Compound, Symmetry, Case, Theory, Result
chalcopyrite LiInTe2, I-42d, (110) surface, the study of adsorption in HSE06+D4 (starting from r²SCAN+rVV10's structures), HSE06-D4 adsorption energy of CO -0.37 eV
cerium titanium oxide CeTi2O6, #15, -, r²SCAN, 5d orbital population per Ce atom (occupied states) 1.3; centroid of the occupied Ce 5d PDOS (E_VBM = 0) -2.90 eV; 4f orbital population per Ce atom (occupied states) 0.8; centroid of the occupied Ce 4f PDOS (E_VBM = 0) -1.39 eV; 3d orbital population per Ti atom (occupied states) 1.9; centroid of the occupied Ti 3d PDOS (E_VBM = 0) -2.88 eV
zirconium nickel antimonide Zr2NiSb, #11, -, r²SCAN, N_4d(EF) of Zr in states/(eV·Zr atom) 0.97; N_3d(EF) of Ni in states/(eV·Ni atom) 0.61; N_5s(EF) of Sb in states/(eV·Sb atom) 0.009; N_5p(EF) of Sb in states/(eV·Sb atom) 0.11
pyrochlore Lu2Ti2O7, Fd-3m, +1% uniaxial strain along [001], r²SCAN+rVV10+SOC, elastic strain energy 1.119 meV atom⁻¹; σ_uniaxial (tensile > 0) 3.188 GPa
CaMoO4(112) (scheelite type) covered by Cr(110), -, -, r²SCAN+rVV10 with HSE06 band edges, n-SBH 0.59 eV
sodium lanthanum yttrium sulfide Na3La2YS6, #12, -, r²SCAN shifted to the HSE06 gap, photon energy at which the direct absorption coefficient reaches 1 μm⁻¹ 3.86 eV; calculated absorption threshold measured from the band-gap energy 0.50 eV; photon energy at which the direct absorption coefficient reaches 10 μm⁻¹ 3.93 eV; coefficient of direct absorption for 589 nm light 0.00 per μm; ideal solar cell efficiency for a 0.5 μm thick absorber with direct absorption only 0.3 %
scandium zirconium copper silicide Sc2ZrCu4Si4, #71, -, r²SCAN, optical absorption per unit volume of a small spherical particle in water between 400 and 700 nm 12 μm²/μm³; optical absorption per unit volume of a small spherical particle in water between 700 and 1350 nm 5.5 μm²/μm³
AgIrCaBaN, #74, "+1% biaxial strain in the (001) plane, other dimensions held", r²SCAN, N(E) within ~0.2 eV of EF 0.408 states/eV per atom; elastic strain energy 3.286 meV atom⁻¹; average in-plane stress (tensile positive) 2.282 GPa